crystal; space group; system; functional; result
Rb₂BaTlAs₂; Pmc2₁; -; r2SCAN+rVV10; calculated band gap with SOC 0.00 eV
RaAgSF; P4/nmm; -; PET-MAD-S 1.6 (machine-learned potential); minimum optical phonon frequency ω_min at the Γ point (imaginary modes negative) 39.97 cm⁻¹
Pb₂Sn₂HgS₅; Cm; -; HSEsol; average electron effective mass 0.31 mₑ
Y₅In₃; Cmmm; -; r2SCAN; "4d orbital population per Y atom (occupied states) 2.0; centroid of the occupied Y 4d PDOS (E_F = 0) -1.38 eV; 5s orbital population per In atom (occupied states) 1.2; centroid of the occupied In 5s PDOS (E_F = 0) -5.59 eV; 5p orbital population per In atom (occupied states) 2.5; centroid of the occupied In 5p PDOS (E_F = 0) -1.62 eV"
MgRhIn₃; Cmcm; -; r2SCAN; "NN Rh–In separation 2.74 Å; NN Mg–Rh separation 2.82 Å"
antifluorite Mg₂C; -; Cl replacing C (ClC), site fraction 1/16; HSE06; "calculated largest E_g near the Fermi energy 1.006 eV; calculated HOMO-LUMO gap 0.000 eV"
CoRh₂O₄; Fd3̄m; -; r2SCAN+U; "NN Co–O separation 1.99 Å; NN Rh–O separation 2.05 Å"
4H-SnSe₂; P6₃mc; absolute temperature 600 K; r2SCAN+rVV10; "lattice thermal conductivity κ_L in the a direction 4.8 W m-1 K-1; lattice thermal conductivity along [010] 4.8 W m-1 K-1; κ_lat (c axis) 0.74 W m-1 K-1"
barium tetragermanate-type BaSi₄O₉; P321; O vacancy (VO), 6g site at (0.11, 0.79, 0.33), under growth conditions most favorable to the defect; r2SCAN with HSE06 band edges; "charge-state +2 formation energy (E_F at the VB maximum) -5.43 eV; charge-state +1 formation energy (E_F at the VB maximum) -1.21 eV; charge-state 0 formation energy (E_F at the VB maximum) 1.57 eV; charge-state -1 formation energy (E_F at the VB maximum) 7.55 eV; charge-state -2 formation energy (E_F at the VB maximum) 13.91 eV"
Fm3̄m TaC(100) grown on Fm3̄m Cs₂TeBr₆(100); -; -; r2SCAN+rVV10; "d_min (film–substrate) 2.63 Å; interface dipole barrier -0.19 eV"
NbNiSn; F-43m; -; r2SCAN; density of electronic states at ε_F 1.12 per eV per atom
K₂NaZn₂H₅C₄O₁₄; P2₁/c; -; r2SCAN+rVV10; "3p orbital population per K atom (occupied states) 6.0; barycentre of the filled part of the K 3p band referenced to the valence band edge E_v -11.37 eV; 3d orbital population per Zn atom (occupied states) 10; barycentre of the filled part of the Zn 3d band referenced to the valence band edge E_v -4.21 eV; 1s orbital population per H atom (occupied states) 0.4; barycentre of the filled part of the H 1s band referenced to the valence band edge E_v -7.50 eV"